Computed values

Q: What does r2SCAN+rVV10 give for the (102) surface of LaAgSb2 (P4/nmm) (ending in LaAgSb over Sb)?
A: The surface energy is 0.91 J/m2.

Q: What does r2SCAN+U give for CuNiFeF6 (P4_2nm) (at 300 K)?
A: The lattice thermal conductivity is 3.6 W/(m K), the isotopically pure lattice thermal conductivity is 3.6 W/(m K), the lattice thermal conductivity in 100 nm grains is 3.1 W/(m K), the lattice thermal diffusivity is 1.2 mm²/s, the isochoric heat capacity is 3.12 MJ/(m³ K) and the heat capacity weighted anharmonic linewidth percent of frequency is 4.1.

Q: What does r2SCAN give for WFe2B4 (Immm)?
A: The formation energy is -0.26 eV/atom.

Q: What does r2SCAN+rVV10 give for amorphous germanium-antimony-selenium (17 at.% Ge, 50 at.% Sb and 33 at.% Se) (remark: a learned potential made the glass; this method failed its lab check; its conductivities tend to be low)?
A: The Allen-Feldman thermal conductivity (100 K) is 0.146 W/(m K), the Allen-Feldman thermal conductivity (150 K) is 0.152 W/(m K), the Allen-Feldman thermal conductivity (200 K) is 0.155 W/(m K), the Allen-Feldman thermal conductivity (250 K) is 0.156 W/(m K), the Allen-Feldman thermal conductivity (400 K) is 0.157 W/(m K) and the Allen-Feldman thermal conductivity (500 K) is 0.158 W/(m K).